Task: estimate the DFT (LDA) result for L12 Pt3Cd.
Answer: volume of the unit cell 62.09 Å³, number of formula units Z 1 and volume per atom 15.52 Å³

Task: estimate the hybrid DFT (HSE06) result for CaAg6Ge2 (P4/mmm).
Answer: unit-cell volume (Z = 1) 175.1 Å³

Q: What does rev-vdW-DF2 give for HfTaNbC3 (P3m1)?
A: The cell volume V is 68.68 Å³ and the number of atoms in the cell is 6.

Q: What does DFT (PBEsol) give for Y8InGa3O2 (Pm)?
A: The volume of the conventional unit cell is 336.6 Å³, the number of atoms in the cell is 14 and the volume per atom is 24.04 Å³.

Q: What does PET-OMAD-S (machine-learned potential) give for Pb2ZrSnO6 (Amm2)?
A: The cell volume V is 280.8 Å³, the number of atoms in the cell is 20 and the volume per atom is 14.04 Å³.

Q: What does DFT (PBEsol) give for Ca2TiRh3 (R-3m)?
A: The conventional cell volume (hexagonal axes, Z = 3) is 319.6 Å³ and the volume per atom is 17.75 Å³.

Q: What does DFT (PBE) give for Ag3Pt (Pm-3m)?
A: The conventional cell volume is 69.06 Å³, the number of atoms in the cell is 4 and the volume per atom is 17.27 Å³.

Q: What does DFT (r2SCAN) give for AlO (Immm)?
A: The cell volume V (8 atoms) is 100.3 Å³ and the volume per atom is 12.54 Å³.